formula	space group	system	method	largest paramagnetic-state d-shell local moment at long times [Bohr magnetons]	maximum instantaneous local moment of a d shell [Bohr magnetons]
LaRuFeSi2	I-4m2	(100) surface, 4.1 Å film	PBEsol+DMFT	1.548	2.138
Mn₂SnF₆(11-20) surface	P-31m, no. 162	5.5 Å film	PBEsol+DMFT	4.910	4.919